Crystal	Space group	Case	experimental value	Method	Remark	Result
LaYCu2	Fm-3m	(110) surface, 7.5 Å film	-	r²SCAN	-	work function 3.00 eV
Y2NbPt3Ge4	P-4m2	-	-	r²SCAN	-	plasma frequency 3.32 eV; rms Fermi velocity 4.89 ×10⁵ m/s; resistivity times mean free path 24.9 ×10⁻¹⁶ Ω m²; lowest plasma frequency 1.03 eV; highest plasma frequency 4.00 eV; resistivity times mean free path along best axis 17.2 ×10⁻¹⁶ Ω m²
triclinic C18H18AuN6NaO2S6	P-1	-	-	r2SCAN+rVV10	-	energy above hull 202 meV/atom; cohesive energy 4.72 eV/atom; density 2.07 g/cm³; formation energy with spin-orbit coupling -0.126 eV/atom
tetragonal YFe2CoC	P4/mmm	-	-	r2SCAN+rVV10	-	energy of formation 0.10 eV per atom
monoclinic vanadium tetraphosphide	C2/c	-	-	r²SCAN	-	plasma frequency 2.14 eV; rms Fermi velocity 3.44 ×10⁵ m/s; resistivity times mean free path 40.7 ×10⁻¹⁶ Ω m²; lowest plasma frequency 1.71 eV; highest plasma frequency 2.77 eV; resistivity times mean free path along best axis 29.7 ×10⁻¹⁶ Ω m²
riotintoite (Al(SO4)(OH)·3H2O)	-	-	-	r2SCAN+rVV10	-	electron mass (at 26° from the normal to the ac plane) 0.54 m_e; electron mass (across that direction) 0.52 m_e
hexagonal Mg2Ni3Ir	P6_3/mmc	-	-	r²SCAN	-	width of hyperbolic range 0.00 eV; mean interband ε2 from 800 to 2500 nm 51
cubic InP(110) on top of cubic Ge(110)	-	-	the interface of Ge with InP: valence band offset = 0.64 eV (Ge's edge is the higher, photoemission), conduction band offset = 0.04 eV (Ge's edge is the higher, (110) face, amorphous Ge on InP(110), photoemission)	r2SCAN+rVV10 with HSE06 band edges	-	valence offset (film less substrate) -0.915 eV; conduction offset (film less substrate) -0.204 eV
cubic Li2CuBi	F-43m	-	-	r²SCAN	-	shear modulus 29 GPa; Young's modulus 73 GPa
monoclinic Ag2Ga2Te3S	C2	-	-	r2SCAN+rVV10	-	volume 27.6 Å³ per atom
Zr2Sn3	C2/m	-	-	r²SCAN	-	states at the Fermi level 0.38 per eV per atom
double perovskite Ba2YSbO6	-	K_Ba defect	-	r2SCAN with HSE06 band edges	further charges may be stable	emission width at 300 K (electron capture at charge 0) 0.62 eV
orthorhombic NaBiCdO4	Imma	-	-	r²SCAN	-	nearest neighbours (Bi–O) 2.05 Å; nearest neighbours (Na–O) 2.26 Å; nearest neighbours (Cd–O) 2.29 Å
La6RuRh	R-3	-	-	r²SCAN	-	colour CIELAB (L*) 79; colour CIELAB (a*) 4; colour CIELAB (b*) 3; colour CIELAB (C*) 5
tetragonal Sr2CuGa7	P4mm	(113) face	-	r²SCAN	-	surface energy 0.89 J/m²
monoclinic dinickel boride	C2/m	-	Ni2B (tetragonal, I4/mcm): formation enthalpy = -63.8 kJ/mol (298 K)	r²SCAN	-	energy of formation -0.27 eV per atom
GaF3	R-3c	O on F's site	-	HSE06	-	transition level above valence band (+1/0) 2.00 eV; transition level below conduction band (+1/0) 5.74 eV; transition level above valence band (0/-1) 4.74 eV; transition level below conduction band (0/-1) 3.01 eV
rhombohedral La6MoO12	R-3	Mo_La defect	-	HSE06	further charges may be stable	transition level above valence band (+3/+2) 2.72 eV; transition level below conduction band (+3/+2) 1.00 eV; transition level above valence band (+2/+1) 3.10 eV; transition level below conduction band (+2/+1) 0.63 eV
monoclinic BiIn2GaS6	P2_1/m	calculated at 300 K	-	r2SCAN+rVV10	-	median speed (heat carriers along the worst direction) 1.5 km/s; median lifetime (heat carriers along the worst direction) 37 ps
cubic Cr2AgSe4	Fd-3m	↑↑ spin arrangement	-	PBEsol	-	largest spin moment on one atom 2.802 μB; density of states within about 0.4 eV of the Fermi level 0.409 states/eV per atom; spin polarisation near the Fermi level 62.79 %
cubic Cs2RbIrCl6	Fm-3m	-	-	r2SCAN+rVV10	-	mean phonon frequency (Cs) 42 cm-1; mean phonon frequency (Rb) 102 cm-1; mean phonon frequency (Ir) 148 cm-1; mean phonon frequency (Cl) 173 cm-1
Zn2As2O7	C2/c	interstitial O	-	r2SCAN with HSE06 band edges	further charges may be stable	unpaired electrons (charge +2) 2; unpaired electrons (charge +1) 1; unpaired electrons (charge -1) 1; unpaired electrons (charge -2) 0.00
orthorhombic IrSiAs	Pmn2_1	(110) face	-	r²SCAN	-	surface energy 1.42 J/m²
LaScCu3	Cmcm	-	-	r²SCAN	-	reflectance (450 nm) 39 %; reflectance (550 nm) 60 %; reflectance (633 nm) 71 %; reflectance (650 nm) 72 %